the cubic GaN (110)/Ag2GeO3 (011) interface was studied in r2SCAN+rVV10, where its work of separation W_sep equals 1.83 J/m^2, its minimum distance across the interface d_min equals 1.94 Å and its interface dipole potential step ΔV equals 0.706 eV. Within r2SCAN, orthorhombic Ga2 Ru3 Sc1 [Cmmm] is found to have a shear modulus of 86.4 GPa, an elastic modulus of 225 GPa, a lateral contraction ratio ν of 0.30, a crystallographic density D_x of 9.35 g/cc, a hydrostatic bulk modulus of 187 GPa and a Ranganathan–Ostoja-Starzewski anisotropy index of 0.15. Within r2SCAN, orthorhombic Au6 Sc1 Zn6 [Immm] is found to have a bulk modulus of 112 GPa. A (112) slab of tetragonal lithium aluminum oxide (LiAlO2) [I-42d] was studied in r2SCAN+rVV10, where its surface energy equals 1.99 J/m^2. tetragonal Bi2 I1 O4 Tm1 [P4/mmm] (at a temperature of 300 K) was studied in r2SCAN, where its frequency ω at which the normalized cumulative κ_L of 100 nm grains reaches 50% equals 73 cm⁻¹ and its frequency ω at which the normalized cumulative κ_L of 100 nm grains reaches 90% equals 312 cm⁻¹. Within optB88-vdW, orthorhombic Ag1 H1 Se1 [Aem2] (biaxially strained by +3% in the (100) plane) is found to have a ΔE vs. the undeformed cell of 1.969 meV/atom and an average in-plane stress (σ_xx + σ_yy)/2 (tensile > 0) of 0.495 GPa. Within r2SCAN with spin–orbit coupling, Zr2TlC [P63/mmc] (remark: The undoped crystal's own electrons and holes change the coefficient by 10 μV/K or more up to 10²¹ per cm³ at 300 K, up to 10²¹ at 600 K and up to 10²¹ at 900 K, and the second set's often at heavier doping and lower temperature too. Those values hang on the overlap, and on giving electrons and holes the same relaxation time. r2SCAN can close a real gap. HSE06 gives these bands no gap) is found to have an undoped conductivity σ along lattice vector a divided by scattering time τ at 300 K of 410 ×10¹⁸ per Ω m s, an undoped conductivity σ along lattice vector a divided by scattering time τ at 600 K of 410 ×10¹⁸ per Ω m s, an undoped conductivity σ along lattice vector a divided by scattering time τ at 900 K of 400 ×10¹⁸ per Ω m s, a σ_c/τ (undoped, 300 K) of 53 ×10¹⁸ per Ω m s, a σ_c/τ (undoped, 600 K) of 54 ×10¹⁸ per Ω m s and a σ_c/τ (undoped, 900 K) of 55 ×10¹⁸ per Ω m s. rhombohedral C2 Ge1 Si11 [R3m] (under uniaxial strain of -1.6% in the [0001] direction) was studied in r2SCAN, where its frequency of the lowest Γ-point optical mode (negative values denote imaginary frequencies) equals 62.76 cm⁻¹. the RbCaF3 (110)/CuInS2 (110) interface was studied in r2SCAN+rVV10, where its work of separation W_sep equals 0.700 J/m^2, its minimum distance across the interface d_min equals 2.15 Å and its interface dipole potential step ΔV equals -1.35 eV. monoclinic In1 O1 Y3 [C2/c] was studied in r2SCAN, where its CIE L* equals 73, its CIELAB a* equals 1, its b* value equals -2 and its chroma C* equals 2. Within r2SCAN with spin–orbit coupling, conduction electrons in monoclinic Cd1 Mg2 Se3 [Cc] is found to have a Seebeck coefficient S at T = 600 K and doping concentration 1e+18 cm⁻³ of -377 μV/K, a Seebeck coefficient S at T = 600 K and doping concentration 1e+19 cm⁻³ of -190 μV/K and a Seebeck coefficient S at T = 600 K and doping concentration 1e+20 cm⁻³ of -60 μV/K. monoclinic Ba8 In8 O19 [Cm] was studied in r2SCAN, where its bulk modulus equals 96 GPa. AgC4NH3I [P-1] was studied in r2SCAN+rVV10, where its mean atomic volume equals 14.1 A^3/atom. N on O's site in C2H5NaO6P2Zn [P21/c] (site 4e at 0.38 0.54 0.08) was studied in r2SCAN+rVV10 with HSE06 band edges, where its (1+/0) CTL above the VBM equals 0.45 eV, its donor ionization energy (1+/0) equals 6.13 eV, its acceptor ionization energy (0/1-) equals 3.20 eV and its (0/1-) CTL below the CBM equals 3.38 eV. Within r2SCAN+rVV10 shifted to the HSE06 gap, KYZnCl6 [P-31c] is found to have a n(0) of 1.70, an electronic dielectric constant of 2.87, a RI at 589 nm of 1.72, a birefringence Δn at long wavelengths of 0.025, a double refraction for 589 nm light of 0.028 and an Abbe's number of 42. Within r2SCAN, orthorhombic lithium iron nitride (Li3FeN2) [Pmma] is found to have a maximum atomic magnetic moment μ_max of 3.21 μ_B, a volume magnetization μ_0M of 0.00 T and an E(lowest non-FM order) − E(FM) of -671 meV per magnetic atom.